Calculated properties

LaPdZn (Pnma, No. 62) by DFT (PBEsol) => conventional cell volume (12 atoms) 248.8 Å³
CuSc15O16(SeO3)8 (P1, No. 1) by DFT (r2SCAN) => conventional cell volume 853.8 Å³, number of formula units Z 1
V5Cr4Ni (P4/mmm, No. 123) by DFT (PBEsol) => cell volume V 119.0 Å³, number of formula units Z 1
sodium iodide (Fm-3m, No. 225) by DFT (PBE) => conventional cell volume 277.5 Å³, number of atoms in the cell 8
RhPt (R-3m, No. 166) by PET-OMat-S (machine-learned potential) => unit-cell volume (hexagonal axes) 88.95 Å³, number of atoms in the cell 6
PdAu (R-3m) by r2SCAN+rVV10 => volume of the conventional unit cell (hexagonal axes, Z = 3) 95.58 Å³
Ga4AlN4As (I-4m2) by SevenNet-0 (machine-learned potential) (remark: doubtful: it relaxed to a cell whose proportions differ from the given one's by over 8%) => unit-cell volume (20 atoms) 270.8 Å³
MgScCu2 (P6_3/mmc, No. 194) by r2SCAN+rVV10 => unit cell volume 131.0 Å³, number of atoms in the cell 8
C16H22Br6F2As2Sn (P-1) by rev-vdW-DF2 (remark: doubtful: the cell isn't fully relaxed) => volume of the unit cell (49 atoms) 678.2 Å³
lanthanum orthoferrite (LaFeO3) by DFT (PBEsol) => conventional cell volume (Z = 4) 223.4 Å³, volume per atom 11.17 Å³
cubic Heusler Mn3Ga by DFT (PBEsol) (remark: not the ground state) => cell volume V 182.2 Å³, number of atoms in the cell 16
Si3P2S6 (I-43m) by r2SCANh => volume of the unit cell (Z = 4) 1014 Å³
InGaAlSb3 (P3m1) by MACE-MPA-0+D3(BJ) (machine-learned potential) => conventional cell volume (6 atoms) 183.8 Å³
SrGa4 (I4/mmm) by DFT (r2SCAN) => unit-cell volume (10 atoms) 209.3 Å³, volume per atom 20.93 Å³
K5HBr4 (I4/mmm, No. 139) by r2SCAN+rVV10 => cell volume V 667.4 Å³, number of formula units Z 2, volume per atom 33.37 Å³
AgCuAu2Sn2 (Immm, No. 71) by PET-OMat-S (machine-learned potential) => unit cell volume (12 atoms) 237.9 Å³
gadolinium pyrosilicate (P2_1/c, No. 14) by DFT (r2SCAN) => unit-cell volume (44 atoms) 521.8 Å³
lanthanum lutetium oxide (P-6m2, No. 187) by WC => unit cell volume (5 atoms) 98.52 Å³, volume per atom 19.70 Å³
Dy3NiGe2 (Pnma, No. 62) by DFT (r2SCAN) => unit-cell volume (Z = 4) 529.7 Å³
WMoSe2Te2 (P-6m2, No. 187) by PBE+D3(BJ) => unit cell volume 130.6 Å³, number of formula units Z 1, volume per atom 21.77 Å³
Ta8Au (I4/mmm, No. 139) by DFT (r2SCAN) => conventional cell volume 322.0 Å³, number of atoms in the cell 18
NbCo2Pt (Fm-3m, No. 225) by optB88-vdW => conventional cell volume (16 atoms) 215.3 Å³
Hg7InS6Cl5 (P-1, No. 2) by r2SCAN0 => volume of the conventional unit cell (38 atoms) 989.5 Å³, volume per atom 26.04 Å³
MoCrPt6 (P4/mmm, No. 123) by DFT (PBEsol) => unit-cell volume (Z = 1) 118.3 Å³